DFT results

HfNb [Imma]; r²SCAN; E_hull 50 meV atom⁻¹; cohesive energy 6.35 eV atom⁻¹; density of states at the Fermi level 1.36 per eV per atom; Sommerfeld constant without mass enhancement 6.40 mJ/(mol K²); density 11.22 g cm⁻³; energy of formation including the spin-orbit interaction 0.046 eV atom⁻¹
Zn2RhY3 [Cmmm]; r²SCAN; E_hull 7 meV atom⁻¹; cohesive energy 4.02 eV atom⁻¹; density of states at the Fermi level 0.55 per eV per atom; Sommerfeld constant without mass enhancement 7.80 mJ/(mol K²); density 6.40 g cm⁻³
InV4GeC2 [P-6m2]; r²SCAN; E_hull 23 meV atom⁻¹; cohesive energy 5.51 eV atom⁻¹; density of states at the Fermi level 0.52 per eV per atom; Sommerfeld constant without mass enhancement 9.76 mJ/(mol K²); density 6.91 g cm⁻³
PuY2CeP4 [P2/m]; r²SCAN; E_hull 6 meV atom⁻¹; cohesive energy 5.38 eV atom⁻¹; density of states at the Fermi level 0.53 per eV per atom; Sommerfeld constant without mass enhancement 9.92 mJ/(mol K²); density 5.96 g cm⁻³; energy of formation including the spin-orbit interaction -1.750 eV atom⁻¹
Yb2O2CN2 [P-3m1]; r²SCAN; vibrational entropy at 50 K 9.8 J/(mol K); vibrational entropy at 100 K 37.1 J/(mol K); vibrational entropy at 200 K 93.8 J/(mol K); vibrational entropy at 298 K 140.0 J/(mol K); vibrational entropy at 600 K 239.4 J/(mol K); vibrational entropy at 1000 K 320.6 J/(mol K)
Zr6Zn23Si [Fm-3m]; r²SCAN; E_hull 0.0 meV atom⁻¹; cohesive energy 2.76 eV atom⁻¹; density of states at the Fermi level 0.24 per eV per atom; Sommerfeld constant without mass enhancement 17.1 mJ/(mol K²); density 7.47 g cm⁻³
CeAg2Rb3Br9 [C2/m]; r2SCAN+rVV10; E_hull 41 meV atom⁻¹; cohesive energy 3.28 eV atom⁻¹; density of states at the Fermi level 0.65 per eV per atom; Sommerfeld constant without mass enhancement 22.9 mJ/(mol K²); density 4.36 g cm⁻³
Sc8P3Te4Se [R-3m]; r²SCAN; E_hull 27 meV atom⁻¹; cohesive energy 4.96 eV atom⁻¹; density of states at the Fermi level 0.42 per eV per atom; Sommerfeld constant without mass enhancement 15.8 mJ/(mol K²); density 4.88 g cm⁻³; energy of formation including the spin-orbit interaction -1.582 eV atom⁻¹
Ga2Mg3 [R-3c]; r²SCAN; E_hull 85 meV atom⁻¹; cohesive energy 2.24 eV atom⁻¹; density of states at the Fermi level 0.35 per eV per atom; Sommerfeld constant without mass enhancement 4.10 mJ/(mol K²); density 3.49 g cm⁻³
InSnZnZrOx glass (In:Sn:Zn:Zr = 32:28:20:20); r2SCAN+rVV10 (remark: a learned potential made the glass); vibrational entropy (300 K) 2.53 k_B per atom; zero-point energy per atom 63.9 meV atom⁻¹
Y6Bi2AsTe3 [C2/m]; r2SCAN+rVV10; E_hull 18 meV atom⁻¹; cohesive energy 4.97 eV atom⁻¹; density of states at the Fermi level 0.35 per eV per atom; Sommerfeld constant without mass enhancement 9.8 mJ/(mol K²); density 6.72 g cm⁻³; energy of formation including the spin-orbit interaction -1.481 eV atom⁻¹
La2CaP [R-3m]; r2SCAN+rVV10; E_hull 61 meV atom⁻¹; cohesive energy 4.41 eV atom⁻¹; density of states at the Fermi level 0.39 per eV per atom; Sommerfeld constant without mass enhancement 3.72 mJ/(mol K²); density 3.99 g cm⁻³
CuCo4 [I4/m], lattice parameters set to Ir4Cu values; PBEsol+DMFT; Sommerfeld constant 263.25 mJ/(mol K²)
AlCuScY [F-43m]; r²SCAN; E_hull 74 meV atom⁻¹; cohesive energy 4.22 eV atom⁻¹; density of states at the Fermi level 0.65 per eV per atom; Sommerfeld constant without mass enhancement 6.12 mJ/(mol K²); density 4.53 g cm⁻³
Sn16Ir4Ba3 [I4/mmm]; r²SCAN; E_hull 45 meV atom⁻¹; cohesive energy 4.16 eV atom⁻¹; density of states at the Fermi level 0.51 per eV per atom; Sommerfeld constant without mass enhancement 27.6 mJ/(mol K²); density 8.12 g cm⁻³; energy of formation including the spin-orbit interaction -0.378 eV atom⁻¹
Al6PtNi3La [Amm2]; PBEsol+DMFT; Sommerfeld constant 13.06 mJ/(mol K²)
Mn3O5 [P-1]; r2SCAN+U; E_hull 38 meV atom⁻¹; density of states at the Fermi level 0.24 per eV per atom; Sommerfeld constant without mass enhancement 4.56 mJ/(mol K²); density 4.91 g cm⁻³
ZnAu2LaSi [I-4m2]; r²SCAN; E_hull 52 meV atom⁻¹; cohesive energy 4.02 eV atom⁻¹; density of states at the Fermi level 0.39 per eV per atom; Sommerfeld constant without mass enhancement 4.55 mJ/(mol K²); density 10.22 g cm⁻³; energy of formation including the spin-orbit interaction -0.667 eV atom⁻¹
MnAl [I41/amd]; r²SCAN; E_hull 37 meV atom⁻¹; cohesive energy 3.70 eV atom⁻¹; density of states at the Fermi level 0.36 per eV per atom; Sommerfeld constant without mass enhancement 1.70 mJ/(mol K²); density 4.88 g cm⁻³ [experiment: MnAl (τ (L1_0), P4/mmm): density 5.2 g/cm³]
K2Ni(CO3)2·4H2O [P21/c]; r2SCAN+U+rVV10; vibrational entropy at 50 K 30 J/(mol K); vibrational entropy at 100 K 99 J/(mol K); vibrational entropy at 200 K 230 J/(mol K); vibrational entropy at 298 K 338 J/(mol K); vibrational entropy at 600 K 584 J/(mol K); vibrational entropy at 1000 K 812 J/(mol K)
TiB [Cmcm]; r²SCAN; E_hull 0.0 meV atom⁻¹; cohesive energy 6.33 eV atom⁻¹; density of states at the Fermi level 0.46 per eV per atom; Sommerfeld constant without mass enhancement 2.18 mJ/(mol K²); density 4.60 g cm⁻³ [experiment: TiB (Pnma): cohesive energy 279 kcal/mol (298 K), Sommerfeld coefficient 2.96 mJ/(mol K²), density 4.52 g/cm³]
PtCo2Ni [P3m1]; PBEsol+DMFT; Sommerfeld constant 50.92 mJ/(mol K²)
monoclinic Li3BN2; r²SCAN; isochoric molar heat capacity at 50 K 6.0 J/(mol K); isochoric molar heat capacity at 100 K 28.2 J/(mol K); isochoric molar heat capacity at 200 K 74.4 J/(mol K); isochoric molar heat capacity at 298 K 100.2 J/(mol K); isochoric molar heat capacity at 600 K 129.6 J/(mol K); isochoric molar heat capacity at 1000 K 141.0 J/(mol K)
Au4Sr8Ba [C2/m]; r²SCAN; E_hull 24 meV atom⁻¹; cohesive energy 2.84 eV atom⁻¹; density of states at the Fermi level 0.67 per eV per atom; Sommerfeld constant without mass enhancement 20.4 mJ/(mol K²); density 4.71 g cm⁻³; energy of formation including the spin-orbit interaction -0.524 eV atom⁻¹
YLiS2 [R-3m]; r²SCAN; isochoric molar heat capacity at 50 K 18.8 J/(mol K); isochoric molar heat capacity at 100 K 54.0 J/(mol K); isochoric molar heat capacity at 200 K 83.6 J/(mol K); isochoric molar heat capacity at 298 K 92.0 J/(mol K); isochoric molar heat capacity at 600 K 97.6 J/(mol K); isochoric molar heat capacity at 1000 K 99.2 J/(mol K)
RuW2Ti3 [P4/mmm]; PBEsol+DMFT; Sommerfeld constant 17.100 mJ/(mol K²)
YHfRuAg [P4mm]; PBEsol+DMFT; Sommerfeld constant 7.124 mJ/(mol K²)
GeSe2O6 [Pa-3]; r²SCAN; V(300 K) 13.35 Å3/atom; density at 300 K 4.51 g cm⁻³; static bulk modulus 63 GPa; bulk modulus K at T = 0 K 61 GPa; bulk modulus K at T = 300 K 60 GPa; constant-pressure heat capacity at 300 K 162.9 J/(mol K) [experiment: density 4.64 g/cm³ (β, cubic, single crystal, X-ray density from lattice parameters)]
AlNi2Sc4Ge4 [C2/m]; r²SCAN; E_hull 25 meV atom⁻¹; cohesive energy 4.87 eV atom⁻¹; density of states at the Fermi level 0.33 per eV per atom; Sommerfeld constant without mass enhancement 8.5 mJ/(mol K²); density 5.56 g cm⁻³
AlZnLa [Ima2]; r²SCAN; E_hull 8 meV atom⁻¹; cohesive energy 3.47 eV atom⁻¹; density of states at the Fermi level 0.29 per eV per atom; Sommerfeld constant without mass enhancement 2.04 mJ/(mol K²); density 5.55 g cm⁻³
Al3Ru2Fe [P4/mmm]; r²SCAN; E_hull 62 meV atom⁻¹; cohesive energy 5.25 eV atom⁻¹; density of states at the Fermi level 0.32 per eV per atom; Sommerfeld constant without mass enhancement 4.56 mJ/(mol K²); density 7.10 g cm⁻³
Ga2InPd9 [P4/mmm]; r²SCAN; E_hull 54 meV atom⁻¹; cohesive energy 4.20 eV atom⁻¹; density of states at the Fermi level 0.78 per eV per atom; Sommerfeld constant without mass enhancement 22.0 mJ/(mol K²); density 11.1 g cm⁻³